Calculated properties

Formula & Space group & Theory & Unit cell volume [Å³] & Number of atoms in the cell \\
\hline
Rb$_3$ClBr$_2$ & P$\bar{3}$m1, No. 164 & SCAN & 234.4 & 6 \\